Computed values

Compound; Space group; Functional; Remark; Result
PdNi3Ge2Si2; Pm; SevenNet-l3i5 (machine-learned potential); -; volume of the conventional unit cell (Z = 1) 109.5 Å³
Y3NiAl3Ge2; P-62m; PET-OMat-S (machine-learned potential); -; volume of the conventional unit cell (Z = 1) 174.8 Å³
Nb2PtPd; P4/mmm; GGA-PBEsol; -; "volume of the conventional unit cell 63.16 Å³; number of atoms in the cell 4"
AgLi2PS4; I-42m; HSE; -; volume of the conventional unit cell (Z = 2) 320.5 Å³
TiVN2; C2/m; WC; -; "volume of the conventional unit cell 144.3 Å³; number of formula units Z 4; volume per atom 9.021 Å³"
Ba2FeAuN; P4/mmm; HSE; -; "volume of the conventional unit cell 126.8 Å³; number of formula units Z 1; volume per atom 25.35 Å³"
HgCdSb; F-43m; PET-OMat-S (machine-learned potential); -; "volume of the conventional unit cell (Z = 4) 339.0 Å³; volume per atom 28.25 Å³"
cubic indium mononitride; -; PET-MAD-S 1.6 (machine-learned potential); -; volume of the conventional unit cell (Z = 4) 124.7 Å³
Pt3Pd3SiGe2; P-6; PET-OMat-S (machine-learned potential); -; volume of the conventional unit cell (9 atoms) 139.4 Å³
Sc6Te4S; C2/m; r²SCAN+SOC; -; "volume of the conventional unit cell 552.5 Å³; number of atoms in the cell 22"
PtPb; P6_3/mmc; r²SCAN; -; volume of the conventional unit cell (4 atoms) 89.16 Å³
SrRh4As12; Im-3; r²SCAN; -; volume of the conventional unit cell (34 atoms) 637.2 Å³
Sc2FeRu3C2P2; Cm; PET-OMat-S (machine-learned potential); -; "volume of the conventional unit cell (20 atoms) 267.9 Å³; volume per atom 13.40 Å³"
YCuO3; Pnma; r²SCAN+U+rVV10; -; "volume of the conventional unit cell 223.2 Å³; number of formula units Z 4"
Hf24ZrSi7O64; P-42m; r²SCAN; -; "volume of the conventional unit cell (Z = 1) 1020 Å³; volume per atom 10.62 Å³"
La5Ru3; P-1; r²SCAN; -; volume of the conventional unit cell (16 atoms) 430.7 Å³
B2NP; P-6m2; r²SCAN+rVV10; -; volume of the conventional unit cell (Z = 1) 49.52 Å³
YSc5Rh6; Cmmm; r²SCAN; -; volume of the conventional unit cell (Z = 2) 410.6 Å³
CaHfPb2O6; F-43m; r²SCAN; doubtful: two programs disagree under PBEsol; "volume of the conventional unit cell (40 atoms) 572.8 Å³; volume per atom 14.32 Å³"
FeAu9Cu2; P4/mmm; PET-OMat-S (machine-learned potential); -; volume of the conventional unit cell (12 atoms) 199.1 Å³
AlBAs2; R3m; PET-OMAD-S (machine-learned potential); -; "volume of the conventional unit cell (hexagonal axes) 217.9 Å³; number of formula units Z 3"
Cs3As2Cl9; P-3m1; r²SCAN+rVV10; -; "volume of the conventional unit cell 412.9 Å³; number of formula units Z 1"
ReSSe; P3m1; r²SCAN+D3(BJ); doubtful: two programs disagree under rVV10; "volume of the conventional unit cell 230.1 Å³; number of atoms in the cell 12"
LiCdSb; F-43m; r²SCAN; -; "volume of the conventional unit cell (Z = 4) 298.6 Å³; volume per atom 24.88 Å³"
NbTiCN; R3m; GGA-PBEsol; -; volume of the conventional unit cell (hexagonal axes, 12 atoms) 122.5 Å³
Hf4Ru5In; P4/mmm; HSE; -; "volume of the conventional unit cell 167.3 Å³; number of formula units Z 1; volume per atom 16.73 Å³"
YSc2Al2N5; C2/m; r²SCAN; -; volume of the conventional unit cell (40 atoms) 436.3 Å³
ZrSnS2Se2; P-3m1; r²SCAN+rVV10; -; "volume of the conventional unit cell 145.2 Å³; number of formula units Z 1"
RuIrCuAl3; P2/m; GGA-PBEsol; -; "volume of the conventional unit cell 96.49 Å³; number of formula units Z 1"
TcMnAs; P-62m; r²SCAN; -; volume of the conventional unit cell (9 atoms) 133.0 Å³
InGaAsSb; Pmm2; PET-OMAD-S (machine-learned potential); -; "volume of the conventional unit cell 113.4 Å³; number of formula units Z 1"
LiNi2AlO4; I4/mmm; r²SCAN+U; -; volume of the conventional unit cell (Z = 2) 137.0 Å³